Computed values

r²SCAN+rVV10 and r²SCAN gives lizardite (Mg3Si2O5(OH)4) (space group P31m) (remark: signs depend on the cell's orientation) a piezoelectric charge constant (d11) of 1.1 pC/N, a piezoelectric charge constant (d15) of 3.9 pC/N, a piezoelectric charge constant (d31) of 0.4 pC/N and a piezoelectric charge constant (d33) of 5.7 pC/N. r²SCAN+rVV10 and r²SCAN gives ZnIn3AsTe4 (space group P1) (remark: signs depend on the cell's orientation) a piezoelectric charge constant (d31) of 1.0 pC/N, a piezoelectric charge constant (d32) of -0.1 pC/N, a piezoelectric charge constant (d33) of -0.3 pC/N, a piezoelectric charge constant (d34) of -1.7 pC/N, a piezoelectric charge constant (d35) of 2.3 pC/N and a piezoelectric charge constant (d36) of 2.7 pC/N. r²SCAN predicts that type-VIII clathrate Si (remark: signs depend on the cell's orientation) has a piezoelectric charge constant (d14) of 0.0 pC/N. r²SCAN predicts that Cu2HgSiSe2S2 (space group C2) (remark: signs depend on the cell's orientation) has a piezoelectric charge constant (d14) of 2.1 pC/N, a piezoelectric charge constant (d16) of 5.1 pC/N, a piezoelectric charge constant (d21) of 5.0 pC/N, a piezoelectric charge constant (d22) of 0.8 pC/N, a piezoelectric charge constant (d23) of -4.8 pC/N and a piezoelectric charge constant (d25) of -8.1 pC/N.